antifluorite potassium chloroplatinate
functional: r2SCAN+rVV10
formation energy: -1.52 eV per atom
measured: formation enthalpy -1229.3 kJ/mol (298 K)

Nb6SnS8 in P-3, trigonal
functional: r2SCAN
formation energy: -1.17 eV per atom

C10H2N4O8Pb3 in C2/c, monoclinic
functional: r2SCAN+rVV10
formation energy: -0.67 eV per atom

PtSn2S6 in C2/m, monoclinic, free-standing 2D crystal, 1L nanosheet
functional: r2SCAN+D3(BJ)-ATM
remark: doubtful: it includes the strain energy of another functional's geometry
formation energy: -0.53 eV per atom